First-principles data

Cs3V5O14 [P31m] | DFT (r2SCAN) | bulk modulus: 42 GPa
Ti4VP6O24 [R-3] | r²SCAN+U | bulk modulus: 118 GPa
ordered Mg0.2Cd0.8Te [I-4m2] | DFT (PBEsol) | bulk modulus: 40 GPa
Mo4P3Te2 [R3m] | r²SCAN+D4 | bulk modulus: 79 GPa
Ag2YSr [P4/mmm] | DFT (r2SCAN) | bulk modulus: 45 GPa
InSnF7 [P21/c] | DFT (r2SCAN) | bulk modulus: 59 GPa
Ni5SbAs [P4/mmm] | DFT (r2SCAN) | bulk modulus: 179 GPa
NdTe2 (neodymium ditelluride) [P4/nmm] | r²SCAN+rVV10 | bulk modulus: 62 GPa
Cu2Sb-type FeMnAs | DFT (r2SCAN) | bulk modulus: 97 GPa
V2CrO4 [I4_1/a] | r²SCAN+U | bulk modulus: 157 GPa
InCoS2 [R-3m] | MACE-MPA-0 (machine-learned potential) | bulk modulus: 45 GPa
Sc4AsTe3 [Cmmm] | DFT (PBEsol) | bulk modulus: 73 GPa
Pb2MgSnSe2S2 [Pm] | PET-MAD-S 1.6 (machine-learned potential) | bulk modulus: 47 GPa
Hf6NiSb2 [P-62m] | DFT (r2SCAN) | bulk modulus: 133 GPa
Rh3Dy2Si5 [C2/c] | DFT (r2SCAN) | bulk modulus: 160 GPa
Sn4Pd3Ir [Pm] | DFT (r2SCAN) | bulk modulus: 121 GPa